Simulation summary

According to r2SCAN, BaPd₂Si [#166] has a Ba 5p orbital occupancy per atom of 6.0, a centroid of the occupied Ba 5p PDOS (E_F = 0) of -13.85 eV, a Pd 4d orbital occupancy per atom of 9.4, a centroid of the occupied Pd 4d PDOS (E_F = 0) of -3.39 eV, a Si 3p orbital occupancy per atom of 3.1 and a centroid of the occupied Si 3p PDOS (E_F = 0) of -3.16 eV.
At the r2SCAN level, YAg₃Al₂ [#65] shows an Y 4d orbital occupancy per atom of 2.1, a centroid of the occupied Y 4d PDOS (E_F = 0) of -2.12 eV, an Ag 4d orbital occupancy per atom of 9.7, a centroid of the occupied Ag 4d PDOS (E_F = 0) of -5.55 eV, an Al 3p orbital occupancy per atom of 2.7 and a centroid of the occupied Al 3p PDOS (E_F = 0) of -3.18 eV.
According to r2SCAN, cubic perovskite rubidium lead fluoride [#221] has a F 2p orbital occupancy per atom of 5.7 and a VBM-referenced center of mass of the occupied F 2p partial DOS of -4.29 eV.
According to r2SCAN, NaAgRhCl₆ [#163] has an Ag 4d orbital occupancy per atom of 9.8, a centroid of the occupied Ag 4d PDOS (E_F = 0) of -2.30 eV, a Rh 4d orbital occupancy per atom of 7.5, a centroid of the occupied Rh 4d PDOS (E_F = 0) of -2.62 eV, a Cl 3p orbital occupancy per atom of 5.4 and a centroid of the occupied Cl 3p PDOS (E_F = 0) of -2.35 eV.
At the r2SCAN+rVV10 level, CsBePaSe₄ [#11] shows a Cs 5p orbital occupancy per atom of 6.0, a VBM-referenced center of mass of the occupied Cs 5p partial DOS of -8.35 eV, a Pa 6d orbital occupancy per atom of 2.7, a Pa 5f orbital occupancy per atom of 1.6, a VBM-referenced center of mass of the occupied Pa 5f partial DOS of -1.59 eV and a Se 4p orbital occupancy per atom of 4.4.
According to r2SCAN, Tb2Mn12P7 [P-6] has a Tb 5d orbital occupancy per atom of 2.5, a centroid of the occupied Tb 5d PDOS (E_F = 0) of -3.33 eV, a Mn 3d orbital occupancy per atom of 5.8, a centroid of the occupied Mn 3d PDOS (E_F = 0) of -2.78 eV, a P 3p orbital occupancy per atom of 4.0 and a centroid of the occupied P 3p PDOS (E_F = 0) of -4.77 eV.
According to r2SCAN+rVV10, C₆H₈BaN₆O₈ [#2] has a N 2p orbital occupancy per atom of 4.0, a VBM-referenced center of mass of the occupied N 2p partial DOS of -4.76 eV, a H 1s orbital occupancy per atom of 0.4 and a VBM-referenced center of mass of the occupied H 1s partial DOS of -7.17 eV.
According to r2SCAN, KYb(SO₄)₂ [#2] has a K 3p orbital occupancy per atom of 6.0, a VBM-referenced center of mass of the occupied K 3p partial DOS of -10.92 eV, an Yb 5d orbital occupancy per atom of 1.2, a VBM-referenced center of mass of the occupied Yb 5d partial DOS of -4.54 eV, an Yb 4f orbital occupancy per atom of 13.1 and a VBM-referenced center of mass of the occupied Yb 4f partial DOS of -1.48 eV.
At the r2SCAN+U level, LaFeTeO₆ [#163] shows a La 5d orbital occupancy per atom of 1.0, a VBM-referenced center of mass of the occupied La 5d partial DOS of -3.10 eV, a La 4f orbital occupancy per atom of 0.2, a VBM-referenced center of mass of the occupied La 4f partial DOS of -2.00 eV, a Fe 3d orbital occupancy per atom of 5.6 and a VBM-referenced center of mass of the occupied Fe 3d partial DOS of -5.55 eV.
According to r2SCAN+rVV10, Cs2Rb3CuSb2 [R-3m] has a Sb 5s orbital occupancy per atom of 1.8, a VBM-referenced center of mass of the occupied Sb 5s partial DOS of -7.78 eV, a Sb 5p orbital occupancy per atom of 4.7 and a VBM-referenced center of mass of the occupied Sb 5p partial DOS of -0.80 eV.
At the r2SCAN+U+rVV10 level, CsCuCl3 [P6122] shows a Cs 5p orbital occupancy per atom of 6.0, a VBM-referenced center of mass of the occupied Cs 5p partial DOS of -6.20 eV, a Cu 3d orbital occupancy per atom of 9.3, a VBM-referenced center of mass of the occupied Cu 3d partial DOS of -3.31 eV, a Cl 3p orbital occupancy per atom of 5.6 and a VBM-referenced center of mass of the occupied Cl 3p partial DOS of -1.69 eV.
According to r2SCAN, skutterudite Sn₃Ir₂S₃ [#148] has a Sn 5s orbital occupancy per atom of 1.5, a VBM-referenced center of mass of the occupied Sn 5s partial DOS of -7.47 eV, a Sn 5p orbital occupancy per atom of 2.2, an Ir 5d orbital occupancy per atom of 8.0, a VBM-referenced center of mass of the occupied Ir 5d partial DOS of -2.97 eV and a S 3p orbital occupancy per atom of 4.5.
At the r2SCAN+rVV10 level, YGaBr [#164] shows a Br 4p orbital occupancy per atom of 5.3 and a centroid of the occupied Br 4p PDOS (E_F = 0) of -4.90 eV.
According to r2SCAN+rVV10, Ag₂InSe₃ [#43] has an Ag 4d orbital occupancy per atom of 9.7, a centroid of the occupied Ag 4d PDOS (E_F = 0) of -3.61 eV, an In 5s orbital occupancy per atom of 1.0, a centroid of the occupied In 5s PDOS (E_F = 0) of -6.15 eV, an In 5p orbital occupancy per atom of 1.6 and a Se 4p orbital occupancy per atom of 4.7.
According to r2SCAN, Mg2PtAg [Fm-3m] has a Pt 5d orbital occupancy per atom of 9.5, a centroid of the occupied Pt 5d PDOS (E_F = 0) of -3.15 eV, an Ag 4d orbital occupancy per atom of 9.9 and a centroid of the occupied Ag 4d PDOS (E_F = 0) of -5.52 eV.
At the r2SCAN level, IrPtGa₂ [#123] shows a Ga 4p orbital occupancy per atom of 2.2 and a centroid of the occupied Ga 4p PDOS (E_F = 0) of -5.46 eV.